DFT results

Compound; Space group; Theory; Conventional cell volume [Å³]; Number of formula units Z; Volume per atom [Å³]
Cs2Pb2Cl3Br3; P-4m2; PW91; 410.2; 1; 41.02